[r2SCAN+rVV10] aluminum arsenide (AlAs): magnetic moment = 0.00 μB per formula unit